First-principles data

Crystal & Symmetry & Method & Result \\
\hline
Nb$_2$CoRh$_5$ & Amm2 & r²SCAN & bare plasma frequency ω$_{pl}$ 3.47 eV; root-mean-square Fermi velocity 3.46 ×10⁵ m/s; resistivity–mean free path product (ρλ) 15.2 ×10⁻¹⁶ Ω m²; minimum plasma frequency 2.83 eV; maximum Drude plasma frequency 4.21 eV; ρλ along the most favorable axis 10.3 ×10⁻¹⁶ Ω m² \\
Hf$_2$Zr$_3$Rh$_3$ & Immm & r²SCAN & calculated E$_g$ 0.00 eV \\